First-principles data

1. YNi2Cu4, (101) film, about 8 Å thick (on the ordered crystal's own axes): rev-vdW-DF2 E$_{vac}$ − E$_{F}$ 4.83 eV
2. GaSnO(BO$_{3}$) [Pnma, #62]: r2SCAN meta-GGA Sn 5p PDOS per atom integrated over occupied states 1.2, occupied Sn 5p band centre relative to the VBM -3.08 eV, B 2p PDOS per atom integrated over occupied states 1.1, occupied B 2p band centre relative to the VBM -5.80 eV, O 2p PDOS per atom integrated over occupied states 4.9, occupied O 2p band centre relative to the VBM -4.23 eV